DFT results

Pd3Au3Ag3In4Sn2 (space group R3); HSE06 hybrid DFT; unit cell volume (hexagonal axes): 909.0 Å³; number of formula units Z: 3
Th3Mg4Sn2As8 (space group R-3m); r2SCAN+rVV10; volume of the unit cell (hexagonal axes, 51 atoms): 1239 Å³
Ta2NiO4Se2 (space group C2/c); r2SCAN+rVV10; volume of the conventional unit cell (Z = 4): 556.2 Å³
LaRu2In2B (space group P4/mmm); PET-OMat-S (machine-learned potential); conventional cell volume: 113.8 Å³; number of formula units Z: 1
NiSc$_5$Si$_2$ (space group #46); r2SCAN meta-GGA; volume of the unit cell: 614.7 Å³; number of atoms in the cell: 32
CaCs$_2$I$_4$ (space group #139); DFT (PBEsol); volume of the conventional unit cell (14 atoms): 691.8 Å³; volume per atom: 49.41 Å³
Cd$_5$S$_4$Se (space group #82); SevenNet-0+D3(BJ) (machine-learned potential); unit cell volume (20 atoms): 518.0 Å³
InScN$_2$ (space group #156); SevenNet-0 (machine-learned potential); unit cell volume (4 atoms): 61.07 Å³
ordered In0.5Ga0.25Al0.25P (space group Cm); SevenNet-0 (machine-learned potential); cell volume V (16 atoms): 377.3 Å³; volume per atom: 23.58 Å³
In$_4$CdP$_4$S (space group #160); r2SCAN meta-GGA; volume of the unit cell (hexagonal axes, 30 atoms): 770.7 Å³
Al$_2$AgNi (space group #225); GAM; unit cell volume (16 atoms): 229.3 Å³
L12 Pt$_3$Ti; SevenNet-0 (machine-learned potential); unit cell volume: 61.77 Å³; number of formula units Z: 1
Nb$_3$TiC$_4$ (space group #221); DFT-LDA; conventional cell volume: 84.67 Å³; number of atoms in the cell: 8
TbB$_3$O$_6$ (space group #60); r2SCAN meta-GGA; cell volume: 390.8 Å³; number of formula units Z: 4; volume per atom: 9.770 Å³
Sr$_2$Se$_2$S (space group #109); r2SCAN+rVV10; conventional cell volume: 521.8 Å³; number of atoms in the cell: 20; volume per atom: 26.09 Å³
Bi$_2$Sr$_4$O (space group #139); MACE-MPA-0 (machine-learned potential); unit-cell volume (14 atoms): 448.3 Å³